| formula | symmetry | case | method | remark | result | lab value |
|---|---|---|---|---|---|---|
| Heusler Cu2ZrIn | - | - | DFT-r2SCAN | - | elastic constant (C11) 176 GPa; elastic constant (C12) 107 GPa; elastic constant (C44) 78.2 GPa | - |
| FeVO4·H2O | #2 | - | DFT-HSE06 | - | electronic permittivity 4.06; refractive index 2.01; birefringence 0.093; reflectance below the gap 0.113; electronic polarisability 11.5 Å³ per formula unit | - |
| Tl2ZrO5 | #62 | - | DFT-r2SCAN | - | volume 14.0 Å³ per atom | - |
| Cs3AgSe | #11 | - | r²SCAN+rVV10 shifted to the HSE06 gap | - | onset of direct absorption at 10 per μm 0.63 eV; efficiency of an ideal solar cell 0.5 μm thick by direct absorption 0.7 % | - |
| Cu2HgSiTe2S2 | #5 | - | derived from AMSET without the carriers' screening of phonons (r²SCAN's bands fitted to HSE06's, with spin-orbit coupling), and from the phonons' Boltzmann equation (r²SCAN) | - | peak figure of merit with holes at 600 K for the lattice scaled from 300 K 0.67 | - |
| Hf3Ti2SnB8 | P-6m2 | - | DFT-r2SCAN | - | net moment 0.00 μB per atom | - |
| Sr2TiPt4Ga3 | #115 | - | DFT-r2SCAN | - | mean Bader charge (Sr) 1.40 e; mean Bader charge (Ti) 1.42 e; mean Bader charge (Pt) -1.32 e; mean Bader charge (Ga) 0.35 e | - |
| fresnoite-type Ba2VSi2O8 | - | - | DFT-HSE06 | - | calculated least direct gap 4.14 eV | - |
| Li2C2O2N8·4H2O | #2 | - | r²SCAN+rVV10 | - | mean phonon frequency (Li) 330 cm-1; mean phonon frequency (C) 949 cm-1; mean phonon frequency (O) 410 cm-1; mean phonon frequency (N) 749 cm-1; mean phonon frequency (H) 1697 cm-1 | - |
| a-Hf0.41Si0.32Al0.27O1.865 | - | - | r²SCAN+rVV10 | a learned potential made the glass; this method failed its lab check; its conductivities tend to be low | Allen-Feldman thermal conductivity (600 K) 0.849 W/(m K) | - |
| MnFeTi2O6 | #1 | - | r²SCAN+U shifted to the HSE06 gap | - | calculated onset above band gap 0.03 eV; onset of direct absorption at 10 per μm 3.22 eV; direct absorption at 589 nm 0.00 per μm; efficiency of an ideal solar cell 0.5 μm thick by direct absorption 9.1 % | - |
| YAlIrO6 | #163 | 600 K | DFT-r2SCAN | - | lattice thermal conductivity 4.2 W/(m K); isotopically pure lattice thermal conductivity 4.2 W/(m K); lattice thermal conductivity in 100 nm grains 3.3 W/(m K); lattice thermal diffusivity 1.3 mm²/s; isochoric heat capacity 3.22 MJ/(m³ K); heat capacity weighted anharmonic linewidth percent of frequency 2.7 | - |
| C30H30HgN4 | #2 | - | DFT-HSE06 | - | calculated least direct gap 2.52 eV; calculated band gap with spin-orbit coupling 2.46 eV; calculated least direct gap with spin-orbit coupling 2.51 eV | - |
| Sc5Mg2Ir2In | #127 | - | DFT-r2SCAN | - | mean Bader charge (Sc) 1.41 e; mean Bader charge (Mg) 0.61 e; mean Bader charge (Ir) -3.15 e; mean Bader charge (In) -1.99 e | - |
| ferroelectric LiNbO3 | R3c | - | DFT-r2SCAN | - | bulk modulus 117 GPa | bulk modulus = 112 GPa |
| ZrSi3C4 | #38 | - | MACE-MPA-0 (machine-learned potential) | - | bulk modulus 189 GPa | - |